We ran r²SCAN on SrMn₂N₃ [Cmcm] (-2.25% equibiaxial strain in (010)) and found that its theoretical band-gap energy is 0.00 eV.
We ran SG4 on alpha-VIr [Cmmm] (-1.5% uniaxial strain along [100]) and found that its theoretical band-gap energy is 0.00 eV.
When La₂SnSe₄ [C2/m] is calculated with HSE06, the theoretical band-gap energy is 1.50 eV.
We ran DD-r2SCANH on PdSnS4 [C2/m] and found that its theoretical band-gap energy is 1.04 eV.
When ZnHgS2 [P3m1] is calculated with PBE0, the theoretical band-gap energy is 1.90 eV.
When Y₂PdZnAl₄ [Amm2] is calculated with HSE06, the theoretical band-gap energy is 0.00 eV.
We ran HSE06 on Sc₂TaN₃ [Pnma] and found that its theoretical band-gap energy is 0.00 eV.
When InGa₄P₄Sb [R3m] is calculated with HSE06, the theoretical band-gap energy is 0.62 eV.
We ran HSE06 on In₄AsPBi₂ [I4̄] and found that its theoretical band-gap energy is 0.00 eV.
When Al₂Te₃ (aluminum telluride) [I4₁md] (uniaxial strain ∥ [110]: +3.6%, transverse dimensions constant) is calculated with HSE06, the theoretical band-gap energy is 2.48 eV. Experiment gives unstrained Al2Te3 (phase not stated) a band gap of 2.4 eV.
We ran r2SCAN+rVV10 on Lu(NO₃)(OH)₂ [P2₁] and found that its theoretical band-gap energy is 4.12 eV.
We ran r²SCAN on NaCaBe2(BO3)2F [Cc] and found that its theoretical band-gap energy is 5.83 eV.
We ran HSE06 on FrCeCdTe₃ [Cmcm] and found that its theoretical band-gap energy is 2.44 eV.
We ran r²SCAN on SrNiSi₂ [Cmcm] and found that its theoretical band-gap energy is 0.00 eV.
When zircon-type scandium arsenate [I4₁/amd] is calculated with HSE06, the theoretical band-gap energy is 6.00 eV.
We ran HSE06 on BaSrMn2O5 [P4/mmm] and found that its theoretical band-gap energy is 2.86 eV.